Ga<sub>2</sub>Y<sub>7</sub>Te<sub>2</sub> [Imm2] | r²SCAN | energy above the hull (EAH): 1 meV/atom | cohesive energy E<sub>c</sub>: 4.44 eV atom⁻¹ | density of states at the Fermi level: 0.47 per eV per atom | bare Sommerfeld coefficient: 12.1 mJ/(mol K²) | mass per unit volume: 5.48 g/cc | spin-orbit-corrected formation energy per atom: -0.890 eV atom⁻¹